DFT results

| crystal | symmetry | case | method | remark | result |
|---|---|---|---|---|---|
| Ho$_2$Te$_5$ | Cmcm | - | r2SCAN+rVV10 | - | interband imaginary permittivity ε″ at 3 eV 8.2; interband imaginary permittivity ε″ at 5 eV 11 |
| rutile germanium dioxide | - | oxygen-site sulfur | HSE06 | - | zero-phonon line for electron capture in charge state +1 2.46 eV; reorganization energy for electron capture by the q = +1 defect 0.89 eV; average vibrational quantum for electron capture by a centre of charge +1 77 meV; lower bound on the Huang–Rhys factor S for electron capture in charge state +1 11.6; classical CC-diagram barrier to nonradiative electron trapping by a defect of charge +1 0.69 eV; free-to-bound emission peak (radiative electron capture, initial q = +1) 1.57 eV |
| Bi$_2$Y$_2$Te$_3$S$_3$ | Pm | - | r2SCAN+D3(BJ) | - | direction-averaged hole mass m$_h$ (harmonic mean) 0.540 mₑ |
| GdTiO$_3$ | Pnma | - | Boltzmann equation in r2SCAN+U | without scattering by spins | lattice thermal conductivity anisotropy κ$_{max}$/κ$_{min}$ at 300 K (r2SCAN+U, BTE) 1.08; smallest principal value of the lattice thermal conductivity tensor at 300 K from the Boltzmann transport equation with r²SCAN+U 6.32 W/(m K); average lattice thermal conductivity at 300 K from the Boltzmann transport equation with r2SCAN+U 6.52 W/(m K) |
| Sc2Sn3 | Fdd2 | - | r2SCAN | - | stiffness coefficient c$_{11}$ 99.8 GPa; stiffness coefficient c$_{12}$ 42.1 GPa; stiffness coefficient c$_{13}$ 70.3 GPa; stiffness coefficient c$_{22}$ 110 GPa; stiffness coefficient c$_{23}$ 56.9 GPa; stiffness coefficient c$_{33}$ 85.4 GPa |
| Sc$_5$Pd$_6$Ag | Immm | - | r2SCAN | - | hyperbolic bandwidth 0.00 eV; average imaginary part of the interband relative permittivity (800–2500 nm) 33 |
| Ba$_2$SrCrN$_4$ | Pmmn | - | r2SCAN | - | density-of-states mass of conduction electrons 1.0 mₑ; effective density of states at the conduction band edge at 300 K 2.6e+19 cm^-3; gap to the next-higher conduction band 0.51 eV; hole eff. mass 1.5 mₑ; hole density-of-states effective mass 3.7 mₑ; effective density of states at the valence band edge at 300 K 1.8e+20 cm^-3 |
| AlN (aluminum nitride) | P4$_2$/mnm | - | r2SCAN | - | average vibrational frequency of the aluminum atoms 437 cm⁻¹; average vibrational frequency of the nitrogen atoms 623 cm⁻¹ |